Simulation summary

Cd2SSe in #156 / PET-MAD-S 1.6 (machine-learned potential) / volume of the unit cell 108.1 Å³ / number of formula units Z 1
Ti6Pb2O in P-3m1 / PET-MAD-S 1.6 (machine-learned potential) / cell volume V 150.1 Å³ / number of atoms in the cell 9 / volume per atom 16.67 Å³
Pt2MoSi3 in #26 / DFT (r2SCAN) / cell volume V (Z = 2) 176.5 Å³
TlAg2F6 in P21/c / DFT (r2SCAN) / unit cell volume 294.7 Å³ / number of atoms in the cell 18 / volume per atom 16.37 Å³
CrLi2F6 in #136 / MACE-MPA-0 (machine-learned potential) / cell volume (18 atoms) 200.9 Å³ / volume per atom 11.16 Å³
Mg3Zr2TaZn3Sn3 in P-1 / GAM / unit cell volume 231.9 Å³ / number of formula units Z 1
Eu2MgPd2 in Immm / DFT-PBE / unit cell volume 242.7 Å³ / number of atoms in the cell 10
TiZrSrBaO6 in #47 / DFT-PBEsol / volume of the unit cell 132.3 Å³ / number of formula units Z 1 / volume per atom 13.23 Å³
Bi2SrBaS5 in #8 / PET-OMAD-S (machine-learned potential) / cell volume V 516.8 Å³ / number of atoms in the cell 18 / volume per atom 28.71 Å³
ZnAuCa4 in #123 / r²SCAN+D3(BJ)-ATM / unit cell volume (6 atoms) 175.6 Å³
BeB2S4 in #82 / DFT (r2SCAN) / unit cell volume 198.0 Å³ / number of formula units Z 2 / volume per atom 14.14 Å³
Mn2FeNi in Cm / DFT-PBEsol / unit cell volume (8 atoms) 81.28 Å³